Computed values

PBEsol+D3(BJ) run on KRbBr₂F₂ (#63), +3% equibiaxial strain in (100), other strain components zero finished: strain energy = 9.572 meV atom⁻¹, mean in-plane stress σ∥ (positive = tensile) = 1.973 GPa
r2SCAN+rVV10 run on chalcopyrite SnCdP₂ (#122) finished: specific isochoric heat capacity cv at T = 298 K = 0.308 J g⁻¹ K⁻¹
r²SCAN run on BaPdWO6 (P312) finished: high-frequency relative permittivity = 5.07, ionic contribution to the dielectric constant = 11.0, refractive index (RI) = 2.25, birefringence = 0.588, sub-gap reflectivity R = 0.148, electronic contribution to the polarizability = 18.8 Å³ per formula unit
r²SCAN run on Zr-Rh-Pd-Zn compound ZrRhPdZn (#119) finished: volume per atom = 15.7 A^3/atom
r2SCAN + SOC run on yttrium tungsten nitride (YWN₃) (#40), conduction-band electrons finished: Seebeck coefficient at room temperature and a carrier concentration of 1e+18 cm⁻³ = -546 μV K⁻¹, Seebeck coefficient at room temperature and a carrier concentration of 1e+19 cm⁻³ = -348 μV K⁻¹, Seebeck coefficient at room temperature and a carrier concentration of 1e+20 cm⁻³ = -158 μV K⁻¹, Seebeck coefficient at room temperature and a carrier concentration of 1e+21 cm⁻³ = -25 μV K⁻¹
DD-RSH-CAM run on orthorhombic Ru₂Si₃, Ga(Si), 8d site (0.13, 0.4, 0.4) finished: E(0/-) - E_VBM = 0.00 eV, E_CBM - E(0/-) = 0.87 eV
r2SCAN + SOC run on rubidium lithium cadmium selenide (RbLiCdSe₂) (#119) finished: spin-orbit split-off energy = 0.35 eV, valence-band spin splitting = 0.00 meV, spin splitting of the conduction band = 0.00 meV, spin-splitting parameter α of the conduction band = 0.05 eV Å
r²SCAN run on Y2PtSi3 (P6/mmm), Co substituting for Pt, 1 in 4 finished: lattice parameter along the a axis = 8.060 Å, unit cell dimension c = 4.099 Å, average bond length at the dopant site (3 nearest neighbors) = 2.226 Å, ΔV/V (per-atom volumes) = -1.406 %
HSE run on Cd₃Se₂Te (#156), under biaxial strain of -1.5% in the (0001) plane finished: calculated Eg (direct) = 0.911 eV, strain energy = 3.519 meV atom⁻¹, mean in-plane stress σ∥ (positive = tensile) = -1.225 GPa
r2SCAN+rVV10 with HSE06 band edges run on I4/mmm Ca2ZnN2(001) on Amm2 BaTiO3(100) finished: valence band discontinuity ΔEv (positive if higher in Ca₂ZnN₂) = 1.73 eV, conduction band discontinuity ΔEc (positive if higher in Ca₂ZnN₂) = -0.19 eV
r2SCAN+rVV10 run on AgRb₂Br₃Cl (#38) finished: formation energy from the elements = -1.35 eV atom⁻¹
PBE0@PBE run on In4SeS3, sheet finished: calculated Eg = 3.16 eV